Q: What does DFT-LDA give for tetragonal HgGaSe2 [I4/mcm, no. 140] (at 8 GPa)?
A: The density of states within about 0.2 eV of the Fermi level is 0.385 states/eV per atom.

Q: What does r2SCAN meta-GGA give for cubic RhPtAgAl [F-43m, no. 216] (at 5 GPa)?
A: The density of states within about 0.2 eV of the Fermi level is 0.543 states/eV per atom and the mean Fermi velocity is 4.759 10⁵ m/s.

Q: What does r2SCAN meta-GGA give for A15 V3Ge [Pm-3n, no. 223] (under uniaxial strain of +1.2% in the [110] direction)?
A: The density of states within about 0.2 eV of the Fermi level is 1.385 states/eV per atom, the energy relative to the unstrained cell is 0.483 meV/atom and the uniaxial stress, positive in tension is 1.625 GPa.

Q: What does WC give for tetragonal VNb3 [P4/mmm, no. 123]?
A: The density of states within about 0.2 eV of the Fermi level is 1.650 states/eV per atom and the mean Fermi velocity is 4.121 10⁵ m/s.